Simulation summary

PET-OMat-S (machine-learned potential) predicts that In2GaP3 (P3m1) (-0.75% biaxial strain in the (0001) plane) has a mean κ$_{lat}$ (T = 300 K) of 34.22 W m⁻¹ K⁻¹, a lattice thermal conductivity perpendicular to the c axis at 300 K of 34.80 W m⁻¹ K⁻¹, a c-axis κ$_{lat}$ at 300 K of 33.05 W m⁻¹ K⁻¹ and an average lattice thermal conductivity of the isotopically pure crystal at 300 K of 34.74 W m⁻¹ K⁻¹.

PET-MAD-S 1.6 (machine-learned potential) gives orthorhombic Al$_{5}$P$_{4}$As (Imm2) (at 8 GPa) a mean κ$_{lat}$ (T = 300 K) of 57.13 W m⁻¹ K⁻¹ and an average lattice thermal conductivity of the isotopically pure crystal at 300 K of 57.13 W m⁻¹ K⁻¹.

PET-MAD-S 1.6 (machine-learned potential) predicts that rhombohedral LiK$_{2}$Sb (R3m) (remark: doubtful) has a mean κ$_{lat}$ (T = 300 K) of 1.106 W m⁻¹ K⁻¹, a lattice thermal conductivity perpendicular to the c axis at 300 K of 1.212 W m⁻¹ K⁻¹, a c-axis κ$_{lat}$ at 300 K of 0.895 W m⁻¹ K⁻¹ and an average lattice thermal conductivity of the isotopically pure crystal at 300 K of 1.119 W m⁻¹ K⁻¹.

r2SCAN gives tetragonal AlGaN$_{2}$ (P4/mmm) (+3% uniaxial strain along [100]) a mean κ$_{lat}$ (T = 300 K) of 19.31 W m⁻¹ K⁻¹, a lattice thermal conductivity perpendicular to the c axis at 300 K of 19.26 W m⁻¹ K⁻¹, a c-axis κ$_{lat}$ at 300 K of 19.40 W m⁻¹ K⁻¹ and an average lattice thermal conductivity of the isotopically pure crystal at 300 K of 19.42 W m⁻¹ K⁻¹.

PET-OMAD-S (machine-learned potential) gives rhombohedral AlIn$_{3}$P$_{3}$As (R3m) a mean κ$_{lat}$ (T = 300 K) of 20.13 W m⁻¹ K⁻¹, a lattice thermal conductivity perpendicular to the c axis at 300 K of 19.12 W m⁻¹ K⁻¹, a c-axis κ$_{lat}$ at 300 K of 22.14 W m⁻¹ K⁻¹ and an average lattice thermal conductivity of the isotopically pure crystal at 300 K of 20.18 W m⁻¹ K⁻¹.

r2SCAN predicts that rhombohedral magnesium germanium nitride (R$\bar{3}$m) (remark: doubtful: two programs disagree under PBEsol) has a mean κ$_{lat}$ (T = 300 K) of 21.82 W m⁻¹ K⁻¹ and an average lattice thermal conductivity of the isotopically pure crystal at 300 K of 23.11 W m⁻¹ K⁻¹.

r2SCAN predicts that In3PBi2 (P3m1) (remark: doubtful; metallic, and in good metals electrons carry most of the heat; the lattice part leaves out scattering by electrons, so may be too high) has a mean κ$_{lat}$ (T = 300 K) of 3.099 W m⁻¹ K⁻¹, a lattice thermal conductivity perpendicular to the c axis at 300 K of 3.210 W m⁻¹ K⁻¹, a c-axis κ$_{lat}$ at 300 K of 2.878 W m⁻¹ K⁻¹ and an average lattice thermal conductivity of the isotopically pure crystal at 300 K of 3.101 W m⁻¹ K⁻¹.

PET-OMat-S (machine-learned potential) predicts that AlN (R3m) (-1.6% uniaxial strain along [0001]) has a mean κ$_{lat}$ (T = 300 K) of 204.5 W m⁻¹ K⁻¹, a lattice thermal conductivity perpendicular to the c axis at 300 K of 225.9 W m⁻¹ K⁻¹ and an average lattice thermal conductivity of the isotopically pure crystal at 300 K of 204.7 W m⁻¹ K⁻¹. Measurements on unstrained AlN (P63mc) find a thermal conductivity of 285 W/(m K) (300 K). Measurements on unstrained AlN (phase not stated) find a thermal conductivity of 185 W/(m K) (ceramic, sintered with 5% YF3, yttrium aluminate second phase).